Simulation summary

Cu2TaZr in P-6m2 was studied in PET-OMAD-S (machine-learned potential), where its lowest zone-center optical phonon frequency (negative if imaginary) equals 56.30 cm⁻¹.
Al2Ru3Cu in P-3m1 was studied in r2SCAN meta-GGA, where its lowest zone-center optical phonon frequency (negative if imaginary) equals 134.7 cm⁻¹.
Within DFT (PBEsol), ScGaN2 in R3m is found to have a lowest zone-center optical phonon frequency (negative if imaginary) of 124.1 cm⁻¹, an average lattice thermal conductivity at 300 K of 52.22 W/(m·K), a phonon thermal conductivity κph in the plane normal to c at 300 K of 60.66 W/(m·K), a lattice thermal conductivity κL along c at 300 K of 35.33 W/(m·K) and an average κL at 300 K (isotopically pure) of 54.08 W/(m·K).
Within MACE-MPA-0 (machine-learned potential), fluorite-type CoSi2 (under 10 GPa pressure) is found to have a lowest zone-center optical phonon frequency (negative if imaginary) of 341.4 cm⁻¹.
TiTaW2 in P4/mmm was studied in DFT (PBEsol), where its lowest zone-center optical phonon frequency (negative if imaginary) equals 116.0 cm⁻¹, its ρph(300 K) in the ab plane equals 12.53 μΩ-cm, its c-axis ρe-ph at 300 K equals 11.67 μΩ-cm, its electron-phonon coupling strength λ equals 0.722 and its electron mean free path λ (300 K) equals 4.498 nm.
Within r2SCAN meta-GGA, CaF2-type Ga2Pt (+2.25% shear deformation between [110] and [001]) is found to have a lowest zone-center optical phonon frequency (negative if imaginary) of 163.9 cm⁻¹.
hexagonal close-packed Ti (-2.4% biaxial strain in (0001), no Poisson relaxation) was studied in SevenNet-l3i5 (machine-learned potential), where its lowest zone-center optical phonon frequency (negative if imaginary) equals 88.64 cm⁻¹.
Within DFT-LDA, half-Heusler CoNbSb in F-43m is found to have a lowest zone-center optical phonon frequency (negative if imaginary) of 203.4 cm⁻¹.
Within DFT (PBE), WMoO6 in P4mm (-1.5% biaxial strain in the (001) plane, other dimensions held) is found to have a lowest zone-center optical phonon frequency (negative if imaginary) of -305.1 cm⁻¹.
YSc3N in Pm-3m was studied in PET-MAD-S 1.6 (machine-learned potential), where its lowest zone-center optical phonon frequency (negative if imaginary) equals 155.5 cm⁻¹.
rutile OsO2 was studied in PET-OMAD-S (machine-learned potential), where its lowest zone-center optical phonon frequency (negative if imaginary) equals 154.1 cm⁻¹.
Within DFT (PBEsol), cubic BaF2 in Fm-3m is found to have a lowest zone-center optical phonon frequency (negative if imaginary) of 183.5 cm⁻¹, an average lattice thermal conductivity at 300 K of 6.704 W/(m·K) and an average κL at 300 K (isotopically pure) of 6.719 W/(m·K). In experiments on it, the thermal conductivity is 12 W/(m K) (fluorite, 300 K).
α-Ga (under 20 GPa pressure) was studied in DFT (PBEsol), where its lowest zone-center optical phonon frequency (negative if imaginary) equals 98.32 cm⁻¹.
Within DFT (PBEsol), LaSi2Ge2 in P-3m1 is found to have a lowest zone-center optical phonon frequency (negative if imaginary) of 93.77 cm⁻¹, a ρph(300 K) in the ab plane of 29.32 μΩ-cm, a c-axis ρe-ph at 300 K of 41.19 μΩ-cm, an electron-phonon coupling strength λ of 0.865 and an electron mean free path λ (300 K) of 3.913 nm.
VGeSi in P4/nmm was studied in r2SCAN meta-GGA, where its lowest zone-center optical phonon frequency (negative if imaginary) equals 156.9 cm⁻¹.
Ti2ZrHfN4 in Cmmm was studied in PET-OMat-S (machine-learned potential), where its lowest zone-center optical phonon frequency (negative if imaginary) equals 45.96 cm⁻¹.